With r²SCAN, we obtain for Zn₁₁MnSc [C2/m] a convex hull distance ΔE_hull of 24 meV atom⁻¹, an E_coh of 1.96 eV per atom, a N(EF) of 0.23 per eV per atom, an unenhanced Sommerfeld coefficient γ of 7.2 mJ/(mol K²) and a calculated density of 7.06 g cm⁻³.